Calculated properties

crystal & space group & theory & remark & average volume per atom [Å3/atom] \\
\hline
Mn4CoIr7 & C2 & PBEsol & not the ground state; doubtful & 12.8 \\
Sc3Sn4 & Cmcm & r2SCAN & - & 24.2 \\
Sr2Zr2N2S3 & C2/m & r2SCAN & - & 21.5 \\
BaTl2Te4 & Cccm & PET-OMat-S (machine-learned potential) & - & 40.2 \\